Simulation summary

HSE06 with spin–orbit coupling gives YBiS3 [P21/m] an intrinsic conductivity normalised by the scattering time τ along the axis of highest σ at 900 K of 0.00013 ×10¹⁸ per Ω m s, a second-highest principal conductivity over scattering time at 900 K without doping of 0.00011 ×10¹⁸ per Ω m s and an undoped σ/τ along the least conducting axis at 900 K of 3.5e-05 ×10¹⁸ per Ω m s.
r²SCAN with spin–orbit coupling predicts that Ag2SrBaS2F2 [P4mm, #99] has a σaa/τ at zero doping and T = 900 K of 0.00017 ×10¹⁸ per Ω m s and a conductivity-to-relaxation-time ratio (undoped, c direction, 900 K) of 7.9e-05 ×10¹⁸ per Ω m s.
HSE06 with spin–orbit coupling predicts that SnAg2BaTeS3 [P1, #1] has an undoped electrical conductivity over relaxation time at 600 K of 7.9e-06 ×10¹⁸ per Ω m s and an undoped electrical conductivity over relaxation time at 900 K of 0.0011 ×10¹⁸ per Ω m s.
r²SCAN with spin–orbit coupling gives β-silver(I) telluride (remark: The undoped crystal's own electrons and holes change the coefficient by 10 μV/K or more up to 10²⁰ per cm³ at 300 K, up to 10²⁰ at 600 K and up to 10²⁰ at 900 K, and the second set's often at heavier doping and lower temperature too. Those values hang on the overlap, and on giving electrons and holes the same relaxation time. r2SCAN can close a real gap. HSE06 gives these bands a gap of 0.03 eV) an undoped σ/τ along the least conducting axis at 300 K of 1.9 ×10¹⁸ per Ω m s, an undoped σ/τ along the least conducting axis at 600 K of 3.8 ×10¹⁸ per Ω m s and an undoped σ/τ along the least conducting axis at 900 K of 6.0 ×10¹⁸ per Ω m s.
HSE06 with spin–orbit coupling gives Sn2PdFeNb2 [I-42d, #122] a σaa/τ at zero doping and T = 600 K of 0.0052 ×10¹⁸ per Ω m s, a σaa/τ at zero doping and T = 900 K of 0.13 ×10¹⁸ per Ω m s, a conductivity-to-relaxation-time ratio (undoped, c direction, 600 K) of 0.0021 ×10¹⁸ per Ω m s and a conductivity-to-relaxation-time ratio (undoped, c direction, 900 K) of 0.053 ×10¹⁸ per Ω m s.
r²SCAN with spin–orbit coupling gives Ta3S5 [P1, #1] (remark: The undoped crystal's own electrons and holes change the coefficient by 10 μV/K or more up to 10²⁰ per cm³ at 300 K, up to 10²⁰ at 600 K and up to 10²⁰ at 900 K, and the second set's often at heavier doping and lower temperature too. Those values hang on the overlap, and on giving electrons and holes the same relaxation time. r2SCAN can close a real gap. HSE06 gives these bands no gap) an undoped electrical conductivity over relaxation time at 300 K of 4.9 ×10¹⁸ per Ω m s, an undoped electrical conductivity over relaxation time at 600 K of 8.1 ×10¹⁸ per Ω m s and an undoped electrical conductivity over relaxation time at 900 K of 12 ×10¹⁸ per Ω m s.
HSE06 with spin–orbit coupling gives 2H-molybdenum sulfide selenide [P6_3mc, #186] an undoped electrical conductivity over relaxation time at 900 K of 0.0027 ×10¹⁸ per Ω m s.
HSE06 with spin–orbit coupling predicts that niobium tetrabromide [C2/m, #12] has an intrinsic conductivity normalised by the scattering time τ along the axis of highest σ at 900 K of 0.00024 ×10¹⁸ per Ω m s, a second-highest principal conductivity over scattering time at 900 K without doping of 0.00022 ×10¹⁸ per Ω m s and an undoped σ/τ along the least conducting axis at 900 K of 0.00011 ×10¹⁸ per Ω m s.
HSE06 with spin–orbit coupling gives ScAuBaSe3 [P2_1/m, #11] an undoped electrical conductivity over relaxation time at 600 K of 0.0013 ×10¹⁸ per Ω m s and an undoped electrical conductivity over relaxation time at 900 K of 0.034 ×10¹⁸ per Ω m s.
r²SCAN with spin–orbit coupling predicts that Ag2SiTe3 [Cmc2_1, #36] (remark: The undoped crystal's own electrons and holes change the coefficient by 10 μV/K or more up to 10¹⁹ per cm³ at 900 K, and the second set's often at heavier doping and lower temperature too. Those values hang on the gap, and on giving electrons and holes the same relaxation time. r2SCAN usually makes a gap too narrow. HSE06 gives these bands a gap of 1.12 eV) has an undoped electrical conductivity over relaxation time at 600 K of 0.0028 ×10¹⁸ per Ω m s and an undoped electrical conductivity over relaxation time at 900 K of 0.069 ×10¹⁸ per Ω m s.
r²SCAN with spin–orbit coupling predicts that BeCu2GeTe4 [I-4, #82] (remark: The undoped crystal's own electrons and holes change the coefficient by 10 μV/K or more up to 10¹⁹ per cm³ at 300 K, up to 10²⁰ at 600 K and up to 10²⁰ at 900 K, and the second set's often at heavier doping and lower temperature too. Those values, of which some even have their sign reversed, hang on the gap, and on giving electrons and holes the same relaxation time. r2SCAN usually makes a gap too narrow. HSE06 gives these bands a gap of 0.52 eV) has a σaa/τ at zero doping and T = 300 K of 0.60 ×10¹⁸ per Ω m s, a σaa/τ at zero doping and T = 600 K of 2.4 ×10¹⁸ per Ω m s, a σaa/τ at zero doping and T = 900 K of 5.1 ×10¹⁸ per Ω m s, a conductivity-to-relaxation-time ratio (undoped, c direction, 300 K) of 0.62 ×10¹⁸ per Ω m s, a conductivity-to-relaxation-time ratio (undoped, c direction, 600 K) of 2.4 ×10¹⁸ per Ω m s and a conductivity-to-relaxation-time ratio (undoped, c direction, 900 K) of 5.0 ×10¹⁸ per Ω m s.
r²SCAN with spin–orbit coupling predicts that RhScMgO4 [Imma, #74] has an undoped electrical conductivity over relaxation time at 900 K of 0.0014 ×10¹⁸ per Ω m s.
HSE06 with spin–orbit coupling gives Pd4TiZr2Sb4 [I-42m, #121] a σaa/τ at zero doping and T = 600 K of 0.0044 ×10¹⁸ per Ω m s, a σaa/τ at zero doping and T = 900 K of 0.11 ×10¹⁸ per Ω m s, a conductivity-to-relaxation-time ratio (undoped, c direction, 600 K) of 0.0021 ×10¹⁸ per Ω m s and a conductivity-to-relaxation-time ratio (undoped, c direction, 900 K) of 0.061 ×10¹⁸ per Ω m s.
r²SCAN with spin–orbit coupling predicts that beta-gold monoselenide (remark: The undoped crystal's own electrons and holes change the coefficient by 10 μV/K or more up to 10²⁰ per cm³ at 300 K, up to 10²⁰ at 600 K and up to 10²⁰ at 900 K, and the second set's often at heavier doping and lower temperature too. Those values, of which some even have their sign reversed, hang on the overlap, and on giving electrons and holes the same relaxation time. r2SCAN can close a real gap. HSE06 gives these bands a gap of 0.15 eV) has an undoped σ/τ along the least conducting axis at 300 K of 1.9 ×10¹⁸ per Ω m s, an undoped σ/τ along the least conducting axis at 600 K of 3.6 ×10¹⁸ per Ω m s and an undoped σ/τ along the least conducting axis at 900 K of 5.6 ×10¹⁸ per Ω m s.
r²SCAN with spin–orbit coupling predicts that MgEr2Ge2 [P4/mbm, #127] (remark: The undoped crystal's own electrons and holes change the coefficient by 10 μV/K or more up to 10²¹ per cm³ at 300 K, up to 10²¹ at 600 K and up to 10²¹ at 900 K, and the second set's often at heavier doping and lower temperature too. Those values hang on the overlap, and on giving electrons and holes the same relaxation time. r2SCAN can close a real gap. In the DFT code and without spin-orbit coupling, HSE06 gives these bands no gap) has an undoped electrical conductivity over relaxation time at 300 K of 160 ×10¹⁸ per Ω m s, an undoped electrical conductivity over relaxation time at 600 K of 160 ×10¹⁸ per Ω m s and an undoped electrical conductivity over relaxation time at 900 K of 160 ×10¹⁸ per Ω m s.
HSE06 with spin–orbit coupling predicts that Y2ZnS4 [Fd-3m] has an undoped electrical conductivity over relaxation time at 900 K of 0.00029 ×10¹⁸ per Ω m s.
HSE06 with spin–orbit coupling predicts that ZnBaGe [P6_3/mmc, #194] has a σaa/τ at zero doping and T = 300 K of 66 ×10¹⁸ per Ω m s, a σaa/τ at zero doping and T = 600 K of 69 ×10¹⁸ per Ω m s, a σaa/τ at zero doping and T = 900 K of 73 ×10¹⁸ per Ω m s, a conductivity-to-relaxation-time ratio (undoped, c direction, 300 K) of 21 ×10¹⁸ per Ω m s, a conductivity-to-relaxation-time ratio (undoped, c direction, 600 K) of 22 ×10¹⁸ per Ω m s and a conductivity-to-relaxation-time ratio (undoped, c direction, 900 K) of 22 ×10¹⁸ per Ω m s.
r²SCAN with spin–orbit coupling gives AuNa2As [Cmcm, #63] (remark: The undoped crystal's own electrons and holes change the coefficient by 10 μV/K or more up to 10¹⁹ per cm³ at 600 K and up to 10¹⁹ at 900 K, and the second set's often at heavier doping and lower temperature too. Those values, of which some even have their sign reversed, hang on the gap, and on giving electrons and holes the same relaxation time. r2SCAN usually makes a gap too narrow. HSE06 gives these bands a gap of 0.69 eV) an undoped electrical conductivity over relaxation time at 300 K of 0.00073 ×10¹⁸ per Ω m s, an undoped electrical conductivity over relaxation time at 600 K of 0.16 ×10¹⁸ per Ω m s and an undoped electrical conductivity over relaxation time at 900 K of 1.1 ×10¹⁸ per Ω m s.
r²SCAN with spin–orbit coupling predicts that Mg2CuLaS4 [Cmcm, #63] has an undoped electrical conductivity over relaxation time at 900 K of 0.00059 ×10¹⁸ per Ω m s.
r²SCAN with spin–orbit coupling gives Ga3Rh [P4_2/mnm, #136] (remark: The undoped crystal's own electrons and holes change the coefficient by 10 μV/K or more up to 10²¹ per cm³ at 300 K, up to 10²¹ at 600 K and up to 10²¹ at 900 K, and the second set's often at heavier doping and lower temperature too. Those values, of which some even have their sign reversed, hang on the overlap, and on giving electrons and holes the same relaxation time. HSE06 gives these bands no gap) an undoped electrical conductivity over relaxation time at 300 K of 65 ×10¹⁸ per Ω m s, an undoped electrical conductivity over relaxation time at 600 K of 71 ×10¹⁸ per Ω m s and an undoped electrical conductivity over relaxation time at 900 K of 77 ×10¹⁸ per Ω m s.
r²SCAN with spin–orbit coupling predicts that hexagonal antiperovskite Ba3SbN [P6_3/mmc, #194] (remark: The undoped crystal's own electrons and holes change the coefficient by 10 μV/K or more up to 10¹⁸ per cm³ at 900 K, and the second set's often at heavier doping and lower temperature too. Those values hang on the gap, and on giving electrons and holes the same relaxation time. r2SCAN usually makes a gap too narrow. HSE06 gives these bands a gap of 1.30 eV) has a σaa/τ at zero doping and T = 600 K of 0.00024 ×10¹⁸ per Ω m s, a σaa/τ at zero doping and T = 900 K of 0.012 ×10¹⁸ per Ω m s, a conductivity-to-relaxation-time ratio (undoped, c direction, 600 K) of 0.00022 ×10¹⁸ per Ω m s and a conductivity-to-relaxation-time ratio (undoped, c direction, 900 K) of 0.0093 ×10¹⁸ per Ω m s.
HSE06 with spin–orbit coupling predicts that Bi2Pb2Se5 [P-3m1, #164] has a σaa/τ at zero doping and T = 300 K of 0.0026 ×10¹⁸ per Ω m s, a σaa/τ at zero doping and T = 600 K of 0.17 ×10¹⁸ per Ω m s, a σaa/τ at zero doping and T = 900 K of 0.94 ×10¹⁸ per Ω m s, a conductivity-to-relaxation-time ratio (undoped, c direction, 300 K) of 0.00089 ×10¹⁸ per Ω m s, a conductivity-to-relaxation-time ratio (undoped, c direction, 600 K) of 0.059 ×10¹⁸ per Ω m s and a conductivity-to-relaxation-time ratio (undoped, c direction, 900 K) of 0.33 ×10¹⁸ per Ω m s.
r²SCAN with spin–orbit coupling gives BiSbTe [Pnma, #62] (remark: The undoped crystal's own electrons and holes change the coefficient by 10 μV/K or more up to 10²⁰ per cm³ at 300 K, up to 10²⁰ at 600 K and up to 10²¹ at 900 K, and the second set's often at heavier doping and lower temperature too. Those values, of which some even have their sign reversed, hang on the overlap, and on giving electrons and holes the same relaxation time. r2SCAN can close a real gap. HSE06 gives these bands no gap) a conductivity-to-relaxation-time ratio (undoped, c direction, 300 K) of 3.3 ×10¹⁸ per Ω m s, a conductivity-to-relaxation-time ratio (undoped, c direction, 600 K) of 5.4 ×10¹⁸ per Ω m s and a conductivity-to-relaxation-time ratio (undoped, c direction, 900 K) of 8.0 ×10¹⁸ per Ω m s.
r²SCAN with spin–orbit coupling predicts that PtBa2O3 [Immm, #71] (remark: The undoped crystal's own electrons and holes change the coefficient by 10 μV/K or more up to 10¹⁸ per cm³ at 300 K, up to 10²⁰ at 600 K and up to 10²⁰ at 900 K, and the second set's often at heavier doping and lower temperature too. Those values, of which some even have their sign reversed, hang on the gap, and on giving electrons and holes the same relaxation time. r2SCAN usually makes a gap too narrow. HSE06 gives these bands a gap of 1.71 eV) has a σaa/τ at zero doping and T = 300 K of 0.00054 ×10¹⁸ per Ω m s, a σaa/τ at zero doping and T = 600 K of 0.056 ×10¹⁸ per Ω m s, a σaa/τ at zero doping and T = 900 K of 0.27 ×10¹⁸ per Ω m s, a ratio of b-axis electrical conductivity to relaxation time at 300 K without doping of 0.011 ×10¹⁸ per Ω m s, a ratio of b-axis electrical conductivity to relaxation time at 600 K without doping of 1.4 ×10¹⁸ per Ω m s and a ratio of b-axis electrical conductivity to relaxation time at 900 K without doping of 8.7 ×10¹⁸ per Ω m s.
r²SCAN with spin–orbit coupling predicts that Sn3S4 [R-3m] (remark: The undoped crystal's own electrons and holes change the coefficient by 10 μV/K or more up to 10²¹ per cm³ at 300 K, up to 10²¹ at 600 K and up to 10²¹ at 900 K, and the second set's often at heavier doping and lower temperature too. Those values hang on the overlap, and on giving electrons and holes the same relaxation time. r2SCAN can close a real gap. HSE06 gives these bands no gap) has an undoped electrical conductivity over relaxation time at 300 K of 100 ×10¹⁸ per Ω m s, an undoped electrical conductivity over relaxation time at 600 K of 110 ×10¹⁸ per Ω m s and an undoped electrical conductivity over relaxation time at 900 K of 120 ×10¹⁸ per Ω m s.
r²SCAN with spin–orbit coupling gives AlGaCu2Te4 [I-4, #82] (remark: The undoped crystal's own electrons and holes change the coefficient by 10 μV/K or more up to 10¹⁸ per cm³ at 900 K, and the second set's often at heavier doping and lower temperature too. Those values hang on the gap, and on giving electrons and holes the same relaxation time. r2SCAN usually makes a gap too narrow. HSE06 gives these bands a gap of 1.39 eV) a σaa/τ at zero doping and T = 600 K of 0.0014 ×10¹⁸ per Ω m s, a σaa/τ at zero doping and T = 900 K of 0.041 ×10¹⁸ per Ω m s, a conductivity-to-relaxation-time ratio (undoped, c direction, 600 K) of 0.0013 ×10¹⁸ per Ω m s and a conductivity-to-relaxation-time ratio (undoped, c direction, 900 K) of 0.037 ×10¹⁸ per Ω m s.
HSE06 with spin–orbit coupling gives CdCu2O4 [I4_1/a, #88] an undoped electrical conductivity over relaxation time at 900 K of 0.00018 ×10¹⁸ per Ω m s.
r²SCAN with spin–orbit coupling gives Bi3AsTe3 [P2_1/m, #11] (remark: The undoped crystal's own electrons and holes change the coefficient by 10 μV/K or more up to 10²⁰ per cm³ at 300 K, up to 10²¹ at 600 K and up to 10²¹ at 900 K, and the second set's often at heavier doping and lower temperature too. Those values, of which some even have their sign reversed, hang on the overlap, and on giving electrons and holes the same relaxation time. r2SCAN can close a real gap. HSE06 gives these bands no gap) an undoped electrical conductivity over relaxation time at 300 K of 9.5 ×10¹⁸ per Ω m s, an undoped electrical conductivity over relaxation time at 600 K of 17 ×10¹⁸ per Ω m s and an undoped electrical conductivity over relaxation time at 900 K of 28 ×10¹⁸ per Ω m s.
r²SCAN with spin–orbit coupling predicts that ZnCd2MgSe4 [I-4, #82] has an undoped electrical conductivity over relaxation time at 900 K of 0.00018 ×10¹⁸ per Ω m s.
r²SCAN with spin–orbit coupling gives In2Sr3P4 [Pnnm, #58] (remark: The undoped crystal's own electrons and holes change the coefficient by 10 μV/K or more up to 10¹⁸ per cm³ at 900 K, and the second set's often at heavier doping and lower temperature too. Those values hang on the gap, and on giving electrons and holes the same relaxation time. r2SCAN usually makes a gap too narrow. HSE06 gives these bands a gap of 1.33 eV) an undoped electrical conductivity over relaxation time at 600 K of 0.00020 ×10¹⁸ per Ω m s and an undoped electrical conductivity over relaxation time at 900 K of 0.011 ×10¹⁸ per Ω m s.
HSE06 with spin–orbit coupling gives arsenolamprite (arsenic) a conductivity-to-relaxation-time ratio (undoped, c direction, 300 K) of 0.0069 ×10¹⁸ per Ω m s, a conductivity-to-relaxation-time ratio (undoped, c direction, 600 K) of 0.23 ×10¹⁸ per Ω m s and a conductivity-to-relaxation-time ratio (undoped, c direction, 900 K) of 1.0 ×10¹⁸ per Ω m s.
HSE06 with spin–orbit coupling predicts that Ag2BiScS4 [P2/m] has an undoped electrical conductivity over relaxation time at 600 K of 6.8e-05 ×10¹⁸ per Ω m s and an undoped electrical conductivity over relaxation time at 900 K of 0.0068 ×10¹⁸ per Ω m s.